Simulation summary

compound	symmetry	functional	unit cell volume (Z = 2) [Å³]
NiPd2As4	C2/m	r²SCAN	234.9